Calculated properties

In2Al2P3As in R3m, on the lattice of In2Ga2P3As; DFT (r2SCAN); lowest optical phonon at the zone centre (negative if imaginary) 42.12 cm⁻¹
Cr$_{2}$Co in Fd$\bar{3}$m, cubic, -0.5% biaxial strain in the (111) plane; DFT (PBEsol); lowest optical phonon at the zone centre (negative if imaginary) 141.9 cm⁻¹
K$_{2}$Ba$_{2}$BiSb in P$\bar{4}$m2, tetragonal, -2.25% biaxial strain in the (100) plane; DFT (r2SCAN); lowest optical phonon at the zone centre (negative if imaginary) 29.38 cm⁻¹; mean electronic relative permittivity 5.806; long-wavelength refractive index (mean over directions) 2.409
Al$_{2}$CO in R$\bar{3}$m, rhombohedral, +1% biaxial strain in the (11-20) plane; hybrid DFT (HSE06); lowest optical phonon at the zone centre (negative if imaginary) 150.2 cm⁻¹
Rb$_{2}$AuF in Cmcm, orthorhombic; DFT (PBEsol); lowest optical phonon at the zone centre (negative if imaginary) -62.46 cm⁻¹
Bi$_{2}$S$_{3}$ in R$\bar{3}$c, rhombohedral, +1.6% uniaxial strain along [0001]; AM05; lowest optical phonon at the zone centre (negative if imaginary) 43.51 cm⁻¹
ordered TaGe$_{0.5}$Si$_{1.5}$ in Amm2, orthorhombic; PET-MAD-S 1.6 (machine-learned potential); lowest optical phonon at the zone centre (negative if imaginary) 126.9 cm⁻¹
Ag$_{2}$HgGeS$_{2}$Te$_{2}$ in C2, monoclinic; MACE-MPA-0 (machine-learned potential); lowest optical phonon at the zone centre (negative if imaginary) 23.48 cm⁻¹